AuAg9InBi (Amm2) by DFT-r2SCAN → unit cell volume (24 atoms) 450.2 Å³
InSn7 (I-42m) by GFN1-xTB (tight binding) → unit cell volume (Z = 2) 329.4 Å³
Sc5C2O3 (I4/mmm) by DFT-r2SCAN → unit cell volume (Z = 2) 233.8 Å³, volume per atom 11.69 Å³
MnTaN2 (Cmcm) by DFT-r2SCAN → unit cell volume 165.9 Å³, number of formula units Z 4, volume per atom 10.37 Å³